C24H15F6O8BiS8 in P-1; SevenNet-l3i5+D3(BJ) (machine-learned potential); conventional cell volume (62 atoms) 722.8 Å³; volume per atom 11.66 Å³
Ru2Ni2Cu2AlGa in P4mm, #99; PET-OMat-S (machine-learned potential); unit-cell volume 100.1 Å³; number of formula units Z 1
Ca4Au in Pm-3m, #221; HISS; unit cell volume (Z = 1) 202.4 Å³
La3Co2Ga3O12 in Ia-3d; DFT-r2SCAN; unit cell volume (Z = 8) 1968 Å³
Y3RuSb4 in Pbcm; r²SCAN+rVV10; unit-cell volume 1698 Å³; number of formula units Z 8
SrMg5Ge3 in P4/nmm, #129; DFT-r2SCAN; cell volume V 414.7 Å³; number of atoms in the cell 18; volume per atom 23.04 Å³
Rb2SbSeCl5 in I4mm, #107; DFT-HSE06; conventional cell volume 572.9 Å³; number of formula units Z 2; volume per atom 31.83 Å³
perovskite dysprosium orthogallate; DFT-HSE06; volume of the unit cell (Z = 4) 218.6 Å³; volume per atom 10.93 Å³
Hf2SnO in Fdd2; PET-OMat-S (machine-learned potential); unit-cell volume (32 atoms) 583.9 Å³
Ti3Ge in I-4, #82; DFT-r2SCAN; volume of the conventional unit cell (32 atoms) 535.7 Å³; volume per atom 16.74 Å³
Cu12Ga3Ge in P4/mmm, #123; DFT-r2SCAN; unit-cell volume (Z = 1) 195.0 Å³; volume per atom 12.19 Å³
BaPbTi2O6 in Cm, #8; DFT-PBEsol (remark: doubtful: it relaxed to a cell whose proportions differ from the given one's by over 8%); unit cell volume (20 atoms) 250.1 Å³
Sc4AgNi2Mg in R-3m, #166; PET-OMat-S (machine-learned potential); volume of the conventional unit cell (hexagonal axes, Z = 3) 443.3 Å³
AlGaCO in R3m, #160; RPBE; unit cell volume (hexagonal axes, 12 atoms) 156.9 Å³; volume per atom 13.07 Å³
MgCo2 in P63/mmc, #194; PET-OMat-S (machine-learned potential); unit cell volume (Z = 4) 157.8 Å³; volume per atom 13.15 Å³
Mg3Ta2NbPt6 in Cmmm, #65; SevenNet-l3i5 (machine-learned potential); cell volume (24 atoms) 401.0 Å³; volume per atom 16.71 Å³
rock-salt ScSb in Fm-3m; r²SCAN+rVV10; volume of the unit cell (Z = 4) 201.2 Å³
Au3Ag3Sn2 in Pm; DFT-PBEsol; unit-cell volume 148.5 Å³; number of formula units Z 1
CsSnH in P21/m, #11; vdW-DF-C09; cell volume 189.9 Å³; number of atoms in the cell 6
ScMgMo in P4/nmm, #129; DFT-r2SCAN; unit-cell volume 121.9 Å³; number of formula units Z 2; volume per atom 20.31 Å³
UNi2Si2 in I4/mmm, #139; DFT-r2SCAN; unit cell volume (Z = 2) 149.4 Å³
K6Hf2ZrTe6Cl3 in P-31m, #162; r²SCAN+rVV10; unit-cell volume (Z = 1) 547.9 Å³
PdTl2Br4Cl2 in I4/mmm, #139; DFT (LDA); volume of the conventional unit cell (18 atoms) 459.5 Å³
NaCdPS4 in I-4, #82; r²SCAN+rVV10; unit cell volume (14 atoms) 364.4 Å³